DFT results

amorphous Sn60Ga21Al19 oxide by r2SCAN+rVV10 (remark: a learned potential made the glass) -> constant-volume specific heat (harmonic approximation, 100 K) 0.164 J g⁻¹ K⁻¹, constant-volume specific heat (harmonic approximation, 150 K) 0.254 J g⁻¹ K⁻¹, constant-volume specific heat (harmonic approximation, 200 K) 0.327 J g⁻¹ K⁻¹, constant-volume specific heat (harmonic approximation, 250 K) 0.383 J g⁻¹ K⁻¹, constant-volume specific heat (harmonic approximation, 300 K) 0.425 J g⁻¹ K⁻¹, constant-volume specific heat (harmonic approximation, 400 K) 0.480 J g⁻¹ K⁻¹
amorphous Ta52Y37Si11 oxide by r2SCAN+rVV10 (remark: a learned potential made the glass) -> constant-volume specific heat (harmonic approximation, 100 K) 0.148 J g⁻¹ K⁻¹, constant-volume specific heat (harmonic approximation, 150 K) 0.219 J g⁻¹ K⁻¹, constant-volume specific heat (harmonic approximation, 200 K) 0.274 J g⁻¹ K⁻¹, constant-volume specific heat (harmonic approximation, 250 K) 0.315 J g⁻¹ K⁻¹, constant-volume specific heat (harmonic approximation, 300 K) 0.346 J g⁻¹ K⁻¹, constant-volume specific heat (harmonic approximation, 400 K) 0.387 J g⁻¹ K⁻¹